tetragonal Co2HfY (space group P4/mmm)
functional: DFT-r2SCAN
density of states at the Fermi energy including spin-orbit interaction: 0.43 per eV per atom
cohesive energy with SOC: 5.10 eV atom⁻¹

triclinic Cu2La2SeTe3 (space group P-1)
functional: DFT-r2SCAN
enthalpy of formation: -1.3 eV atom⁻¹

monoclinic Ac2BiRb3S6 (space group C2/m), H at an interstitial site (H_i), in the growth that favours it most
functional: r²SCAN+rVV10 with HSE06 band edges
E_form at the VBM (q = +1): -0.37 eV
E_form at the VBM (q = 0): 2.19 eV
E_form at the VBM (q = -1): 3.90 eV

tetragonal AlFe2W (space group P4/mmm)
functional: r²SCAN with spin–orbit coupling
iron orbital moment m_orb for S ∥ c: 0.077 μB
μ_orb of Fe (spins ∥ a): 0.083 μB